Computed values

NaCe2Cl6 in P4_2/m by r2SCAN+U -> energy of formation -2.39 eV per atom
Ba4Cr3O10 in I4/mmm by r2SCAN meta-GGA -> energy of formation -2.64 eV per atom
AuIn in P6_3/mmc by HSE06 hybrid DFT (remark: doubtful: it includes the strain energy of another functional's geometry) -> energy of formation -0.23 eV per atom [expt.: AuIn (phase not stated): formation enthalpy = -10.8 kcal/mol, or -0.234 eV/atom (298.15 K)]
Ag3Zn in P6_3/mmc by r2SCAN meta-GGA -> energy of formation -0.01 eV per atom
Mo2RhIr in Pmmm by RPA@r2SCAN (remark: doubtful: it includes the strain energy of another functional's geometry) -> energy of formation -0.25 eV per atom
LiAgPuBr6 in P-31c by r2SCAN+U -> energy of formation -1.37 eV per atom
LiMn3Ge2Te6 in R-3m by r2SCAN meta-GGA -> energy of formation -0.42 eV per atom
pyrite-type NiS2 in Pa-3 by revPBE -> energy of formation -0.15 eV per atom [expt.: formation enthalpy = -131.4 kJ/mol (298 K)]
CsClF6 in R-3 by DFT-LDA -> energy of formation -1.59 eV per atom
Sc2Sn2O7 in C2/m by DFT-LDA -> energy of formation -2.67 eV per atom
Pb5SnSe6 in P-3m1 by SG4 -> energy of formation -0.51 eV per atom
Mg2SnO4 in Cmc2_1 by rSCAN (remark: doubtful: it includes the strain energy of another functional's geometry) -> energy of formation -2.48 eV per atom
Tm3Ni13B2 in P6/mmm by r2SCAN meta-GGA -> energy of formation -0.45 eV per atom
BiGaO3 in R3c by HSE06 hybrid DFT -> energy of formation -1.48 eV per atom
Zr3N4 in Pnma by r2SCAN+rVV10 -> energy of formation -1.88 eV per atom
SrCuO2 in Cmcm by r2SCAN meta-GGA -> energy of formation -1.94 eV per atom